| formula | space group | theory | result |
|---|---|---|---|
| tetragonal GaCo3Sc4 | No. 123 | DFT (r2SCAN) | real relative permittivity (n² − k²) at 633 nm 7.4; absorptive part ε2 of the complex permittivity for 633 nm light 12 |
| tetragonal Ga2Ni2Zr | No. 129 | DFT (r2SCAN) | real relative permittivity (n² − k²) at 633 nm -1.9; absorptive part ε2 of the complex permittivity for 633 nm light 15 |
| MgIrPdZn | Pmmm | DFT (r2SCAN) | real relative permittivity (n² − k²) at 633 nm -4.3; absorptive part ε2 of the complex permittivity for 633 nm light 21 |
| rhombohedral ordered Ba0.5Ca0.5MgAg2 | No. 166 | DFT (r2SCAN) | real relative permittivity (n² − k²) at 633 nm -11; absorptive part ε2 of the complex permittivity for 633 nm light 6.6 |
| tetragonal GaZnPt2Ba | No. 119 | DFT (r2SCAN) | real relative permittivity (n² − k²) at 633 nm -5.5; absorptive part ε2 of the complex permittivity for 633 nm light 14 |
| tetragonal Al4Ru5Ge | No. 123 | DFT (r2SCAN) | absorptive part ε2 of the complex permittivity for 633 nm light 4.0 |
| tetragonal PtRuTi2 | No. 123 | DFT (r2SCAN) | real relative permittivity (n² − k²) at 633 nm 5.0; absorptive part ε2 of the complex permittivity for 633 nm light 22 |
| monoclinic Al2Zn6Ag | No. 12 | DFT (r2SCAN) | real relative permittivity (n² − k²) at 633 nm -5.1; absorptive part ε2 of the complex permittivity for 633 nm light 44 |
| Ba2MgPt4Zn3 | P-4m2 | DFT (r2SCAN) | real relative permittivity (n² − k²) at 633 nm -5.1; absorptive part ε2 of the complex permittivity for 633 nm light 15 |
| cubic TlCa3 | No. 225 | DFT (r2SCAN) | real relative permittivity (n² − k²) at 633 nm -12; absorptive part ε2 of the complex permittivity for 633 nm light 19 |
| Sc4PdAgGa2 | R-3m | DFT (r2SCAN) | real relative permittivity (n² − k²) at 633 nm 2.7; absorptive part ε2 of the complex permittivity for 633 nm light 12 |
| cubic AlZnAgCa | No. 216 | DFT (r2SCAN) | real relative permittivity (n² − k²) at 633 nm -25; absorptive part ε2 of the complex permittivity for 633 nm light 19 |
| Y6Mg5Zn | Cmmm | DFT (r2SCAN) | real relative permittivity (n² − k²) at 633 nm -2.5; absorptive part ε2 of the complex permittivity for 633 nm light 18 |
| tetragonal AlMnNi2 | No. 139 | DFT (r2SCAN) | real relative permittivity (n² − k²) at 633 nm 0.83; absorptive part ε2 of the complex permittivity for 633 nm light 13 |
| tetragonal SnNi5B | No. 123 | DFT (r2SCAN) | real relative permittivity (n² − k²) at 633 nm -2.2; absorptive part ε2 of the complex permittivity for 633 nm light 26 |
| tetragonal Zn4LaCa3 | No. 123 | DFT (r2SCAN) | real relative permittivity (n² − k²) at 633 nm -5.4; absorptive part ε2 of the complex permittivity for 633 nm light 16 |
| hexagonal CuHf4C3 | No. 194 | DFT (r2SCAN) | real relative permittivity (n² − k²) at 633 nm 2.1; absorptive part ε2 of the complex permittivity for 633 nm light 17 |
| orthorhombic PdLaSi2 | No. 63 | DFT (r2SCAN) | real relative permittivity (n² − k²) at 633 nm -1.0; absorptive part ε2 of the complex permittivity for 633 nm light 16 |
| CrNiIr2 | Pmmm | DFT (r2SCAN) | real relative permittivity (n² − k²) at 633 nm -13; absorptive part ε2 of the complex permittivity for 633 nm light 35 |
| Ni4Cu2Si7 | C2/m | DFT (r2SCAN) | real relative permittivity (n² − k²) at 633 nm 5.2; absorptive part ε2 of the complex permittivity for 633 nm light 16 |
| tetragonal Ru2TbSi2 | No. 139 | DFT (r2SCAN) | real relative permittivity (n² − k²) at 633 nm 5.6; absorptive part ε2 of the complex permittivity for 633 nm light 15 |
| orthorhombic Ag2CuY | No. 63 | DFT (r2SCAN) | real relative permittivity (n² − k²) at 633 nm -6.3; absorptive part ε2 of the complex permittivity for 633 nm light 12 |
| monoclinic ordered ScHf1.5Ti0.5N3 | No. 12 | DFT (r2SCAN) | real relative permittivity (n² − k²) at 633 nm -8.4; absorptive part ε2 of the complex permittivity for 633 nm light 2.8 |
| monoclinic SnAg3Y2S6 | No. 12 | DFT (r2SCAN) | real relative permittivity (n² − k²) at 633 nm 7.1; absorptive part ε2 of the complex permittivity for 633 nm light 4.0 |
| hexagonal SnPtYb | No. 189 | DFT (r2SCAN) | real relative permittivity (n² − k²) at 633 nm -0.84; absorptive part ε2 of the complex permittivity for 633 nm light 18 |
| tetragonal Sn3CuPt12 | No. 123 | DFT (r2SCAN) | real relative permittivity (n² − k²) at 633 nm -0.45; absorptive part ε2 of the complex permittivity for 633 nm light 35 |
| triclinic Zn3Cu2Ir2 | No. 2 | DFT (r2SCAN) | real relative permittivity (n² − k²) at 633 nm -3.6; absorptive part ε2 of the complex permittivity for 633 nm light 20 |
| orthorhombic HfMg6Y | No. 65 | DFT (r2SCAN) | real relative permittivity (n² − k²) at 633 nm -3.8; absorptive part ε2 of the complex permittivity for 633 nm light 19 |
| tetragonal InPd7Ca2P3 | No. 119 | DFT (r2SCAN) | real relative permittivity (n² − k²) at 633 nm -2.0; absorptive part ε2 of the complex permittivity for 633 nm light 17 |
| MgCu2-type Al2Sr | No. 227 | DFT (r2SCAN) | real relative permittivity (n² − k²) at 633 nm -7.8; absorptive part ε2 of the complex permittivity for 633 nm light 16 |
| hexagonal AlV4C2P | No. 187 | DFT (r2SCAN) | real relative permittivity (n² − k²) at 633 nm 3.2; absorptive part ε2 of the complex permittivity for 633 nm light 20 |
| monoclinic PtPd2Mg8 | No. 12 | DFT (r2SCAN) | real relative permittivity (n² − k²) at 633 nm -14; absorptive part ε2 of the complex permittivity for 633 nm light 11 |